{"compound": "LaOBr", "space_group": "P4/nmm", "method": "r²SCAN", "rms thermal displacement of La atoms parallel to c at 298 K [Å]": 0.106, "root mean square atomic displacement (La, ⊥ c, 298 K) [Å]": 0.074, "rms thermal displacement of O atoms parallel to c at 298 K [Å]": 0.116, "root mean square atomic displacement (O, ⊥ c, 298 K) [Å]": 0.081, "rms thermal displacement of Br atoms parallel to c at 298 K [Å]": 0.118, "root mean square atomic displacement (Br, ⊥ c, 298 K) [Å]": 0.112}
{"compound": "tetragonal La2Rh4InSb3", "space_group": "P-4m2, No. 115", "method": "r²SCAN", "lanthanum electric field gradient (Vzz) [×10²¹ V/m²]": 3.67, "asymmetry parameter of the electric field gradient at La": 0.82, "La NQCC (absolute value) [MHz]": 18.3, "La NQR frequency ν_NQR (highest line) [MHz]": 3.64, "indium electric field gradient (Vzz) [×10²¹ V/m²]": -8.19, "asymmetry parameter of the electric field gradient at In": 0.00}
{"compound": "CdHgSeTe", "space_group": "P3m1", "method": "PBE0-1/3", "computed maximum gap around the Fermi energy [eV]": 1.226, "computed E_LUMO − E_HOMO [eV]": 1.226}
{"compound": "tetragonal Zn3Be2S4Se", "space_group": "I-4m2, No. 119", "method": "GGA-PBEsol", "reciprocal of the direction-averaged inverse hole effective mass [m₀]": 0.412}
{"compound": "Ba6Sr3Zn", "space_group": "P21/m", "method": "r²SCAN", "N_5d(EF) of Ba in states/(eV·Ba atom)": 0.79, "N_4d(EF) of Sr in states/(eV·Sr atom)": 0.56, "N_3d(EF) of Zn in states/(eV·Zn atom)": 0.004}
{"compound": "orthorhombic CaNi4Zn", "space_group": "Cmmm, No. 65", "method": "r2SCAN+rVV10", "shear elastic modulus [GPa]": 66, "modulus of elasticity [GPa]": 169}
{"compound": "Ru13Ir3", "space_group": "P4/mmm", "method": "r²SCAN", "mass per unit volume [g/cm^3]": 13.73, "average distance from each atom to its closest neighbor [Å]": 2.660, "lattice constant a [Å]": 6.488, "unit-cell edge length c [Å]": 5.431, "average distance from the Ru site to its first coordination shell [Å]": 2.792}
{"compound": "TaNb3Fe8", "space_group": "R3m", "method": "GGA-PBEsol", "average DOS within approximately ±0.4 eV of the Fermi level [states/eV per atom]": 1.327, "DOS spin polarization near EF [%]": -5.06, "highest spin moment of any atom [μB]": 1.049}